{"compound": "ScSi2", "space_group": "I4_1/amd", "method": "r2SCAN", "remark": "metallic, and in good metals electrons carry most of the heat", "electronic heat conductivity λ_e at room temperature by the Wiedemann–Franz–Lorenz law [W/mK]": 30, "B/G ratio": 1.28, "P-wave velocity V_P [km/s]": 7.57, "sound velocity v_T (shear mode) [km/s]": 4.68, "average sound velocity [km/s]": 5.16, "θ_D [K]": 599, "minimum lattice contribution to the thermal conductivity [W/mK]": 1.4}
{"compound": "Sc3As2S", "space_group": "Immm", "method": "r2SCAN", "remark": "metallic, and in good metals electrons carry most of the heat", "electronic heat conductivity λ_e at room temperature by the Wiedemann–Franz–Lorenz law [W/mK]": 44, "B/G ratio": 1.43, "P-wave velocity V_P [km/s]": 6.41, "sound velocity v_T (shear mode) [km/s]": 3.86, "average sound velocity [km/s]": 4.26, "θ_D [K]": 471, "minimum lattice contribution to the thermal conductivity [W/mK]": 1.1}
{"compound": "Zr2S", "space_group": "Pnnm", "system": "temperature: 300 K", "method": "r2SCAN", "remark": "metallic, and in good metals electrons carry most of the heat; the lattice part leaves out scattering by electrons, so may be too high", "electronic thermal conductivity at room temperature from the Wiedemann–Franz law (PBEsol) [W/mK]": 6.1, "a-axis κ_ph within one 100 nm crystallite [W/mK]": 3.1, "single-grain lattice thermal conductivity κ_l (b axis, 100 nm grain) [W/mK]": 2.8, "intragranular κ_lat along the c axis (grain size 100 nm) [W/mK]": 7.6}
{"compound": "Sc3Se2S2", "space_group": "C2/m", "method": "r2SCAN", "remark": "metallic, and in good metals electrons carry most of the heat", "electronic heat conductivity λ_e at room temperature by the Wiedemann–Franz–Lorenz law [W/mK]": 22, "B/G ratio": 1.42, "P-wave velocity V_P [km/s]": 5.59, "sound velocity v_T (shear mode) [km/s]": 3.37, "average sound velocity [km/s]": 3.72, "θ_D [K]": 397, "minimum lattice contribution to the thermal conductivity [W/mK]": 0.88}